DFT results

r2SCAN+U and HSE06 gives the cobalt iron selenide Co3FeSe4 (Cm) a low-frequency dielectric constant of 9.1.

r2SCANh predicts that Nd3GaO6 (Cmc21) has a low-frequency dielectric constant of 13.8.

r2SCAN meta-GGA predicts that LaB2O4F (Pbca) has a low-frequency dielectric constant of 10.0.

r2SCAN+U and HSE06 gives the manganese vanadium oxide MnVO4 (Imma) a low-frequency dielectric constant of 36.6.

HSE06 hybrid DFT gives monoclinic tricadmium tellurate a low-frequency dielectric constant of 22.4.

r2SCAN meta-GGA gives thallous nitrite (P3121) a low-frequency dielectric constant of 22.4.

Experimentally, MgO (phase not stated) has a static permittivity of 9.8 (single crystal, 80 K, at 8 GHz). DFT (PBEsol) predicts that MgO (P3m1) has a low-frequency dielectric constant of 6.0.

r2SCAN meta-GGA predicts that Mg3PCl3 (Pm) has a low-frequency dielectric constant of 5.6.

r2SCAN+D3(BJ) predicts that the sodium mercury telluride Na2HgTe2 (I4/mmm) has a low-frequency dielectric constant of 7.7.

DFT (PBEsol) predicts that SrInClBr2 (P21/m) ((001) plane strained biaxially by +2.4%) has a low-frequency dielectric constant of 12.5.

r2SCAN and r2SCAN+rVV10 predicts that Ca2ZnSbP (P21/m) has a low-frequency dielectric constant of 16.3.

Experiment gives BaO (rocksalt, Fm-3m) a static permittivity of 34. r2SCAN and r2SCAN+rVV10 gives baria (P63/mmc) a low-frequency dielectric constant of 17.9.